Computed values

GaAl6As6P (R3m) by MACE-MPA-0 (machine-learned potential) → E_form -0.48 eV per atom
ZnAuF5 (P-1) by r²SCAN → E_form -1.79 eV per atom
Nb2V2O7F5 (P1) by r²SCAN+rVV10 → E_form -2.92 eV per atom
tavorite-type Fe(SO4)(OH) (C2/c) by r²SCAN+rVV10 → E_form -1.49 eV per atom
SrPtGe (P63/mmc) by GGA-PBE → E_form -0.83 eV per atom
Zr2ReIn (P4/mmm) by r²SCAN → E_form -0.39 eV per atom
CaLu2Cu3Si3 (P-6m2) by r²SCAN → E_form -0.61 eV per atom
TaWMoAl (F-43m) by r²SCAN → E_form 0.05 eV per atom
Li2BaSnSe4 (I-42m) by r²SCAN+rVV10 → E_form -1.36 eV per atom
PdAs (Fm-3m) by GGA-PBEsol → E_form -0.13 eV per atom
chalcopyrite GaAlP2 by GGA-PBEsol → E_form -0.49 eV per atom
LiBaCl3 (Imma) by r²SCAN → E_form -2.56 eV per atom
CaTl3 (Pm-3m) by r²SCAN+rVV10 (remark: doubtful: it includes the strain energy of another functional's geometry) → E_form -0.28 eV per atom
Li2RhGa (F-43m) by r²SCAN → E_form -0.49 eV per atom
Th2RhSi3 (Imm2) by r²SCAN → E_form -0.96 eV per atom
Nb4CoCu (P4/mcc) by r²SCAN → E_form -0.01 eV per atom
TlCaI3 (Cmcm) by optB86b-vdW → E_form -1.26 eV per atom
Y2TiGeO7 (Cm) by r²SCAN → E_form -3.23 eV per atom
Ga3Si5P2 (R-3m) by r²SCAN → E_form -0.18 eV per atom
BaSrRu2O6 (I4/mmm) by r²SCAN → E_form -2.02 eV per atom
Li3Mn2SnAs (Imma) by r²SCAN → E_form -0.44 eV per atom
Y2MgSi2 (P4/mbm) by r²SCAN → E_form -0.79 eV per atom
Hf2TaWN2 (P4mm) by r²SCAN+SOC → E_form -0.52 eV per atom
(AsClF2)(AsCl2F) (P1) by r²SCAN+rVV10 → E_form -1.56 eV per atom
Cs2AuScI6 (P4/mmm) by r²SCAN+rVV10 → E_form -1.25 eV per atom
cinnabar-type HgSe (P3221) by optB86b-vdW → E_form -0.16 eV per atom; vs experimental value: HgSe (cubic, F-43m): formation enthalpy -59 kJ/mol
ScCoH3 (Pm-3m) by r²SCAN → E_form -0.41 eV per atom
Ti2CN (R3m) by BLYP → E_form -1.01 eV per atom
Y2O2(CN2) (P-3m1) by r²SCAN → E_form -2.40 eV per atom
LaAgTc2O6 (Pmma) by r²SCAN → E_form -1.98 eV per atom
NbVS4Br4 (C2) by r²SCAN+rVV10 → E_form -0.90 eV per atom
Cr5B3 (I4/mcm) by r²SCAN → E_form -0.28 eV per atom; vs experimental value: formation enthalpy -248.9 kJ/mol (tetragonal, 298 K)